* Cd5S3Se2 [R3m]: GGA-PBE unit cell volume (hexagonal axes) 826.3 Å³, number of formula units Z 3
* In6AlGaS8 [Amm2]: r2SCAN meta-GGA unit cell volume 825.5 Å³, number of formula units Z 2